DFT-PBEsol gives TlSe-type TlInTe2 a unit cell volume (Z = 4) of 503.7 Å³.